DFT results

r²SCAN gives Si in dilute solid solution in Fe2WP12 (No. 60) (remark: it replaces Fe; with a chemical potential of -1.81 eV for the replaced atom) a solution energy referenced to the solute's elemental chemical potential of -0.03 eV.
r²SCAN predicts that Al in dilute solid solution in InNi2La2 (No. 55) (remark: it replaces In; with a chemical potential of -1.18 eV for the replaced atom) has a solution energy referenced to the solute's elemental chemical potential of -0.73 eV.